DFT results

MgZnTe2 in No. 26, +2.4% biaxial strain in the (100) plane, other dimensions held
functional: r²SCANh
calculated lowest direct bandgap: 2.461 eV

Zn5S2Se2Te in No. 160
functional: r²SCAN+D3(BJ)
formation enthalpy: -0.80 eV atom⁻¹

Ti5Ta2Co2Zn in No. 127
functional: DFT (r2SCAN)
EFG tensor eigenvalue V_zz for Ta: 6.48 ×10²¹ V/m²
Ta quadrupolar asymmetry parameter η_Q: 0.21
magnitude of C_Q(Ta): 497 MHz
frequency of the uppermost Ta NQR line: 106 MHz
EFG tensor eigenvalue V_zz for Co: 9.04 ×10²¹ V/m²
Co quadrupolar asymmetry parameter η_Q: 0.25

SrNbIr2Al in No. 119
functional: DFT (r2SCAN)
plasma energy: 3.18 eV
square root of the mean-square Fermi velocity: 3.16 ×10⁵ m/s
ρλ: 16.7 ×10⁻¹⁶ Ω m²
smallest principal plasma frequency: 3.09 eV
largest principal plasma frequency: 3.23 eV
ρλ along the most favorable axis: 16.7 ×10⁻¹⁶ Ω m²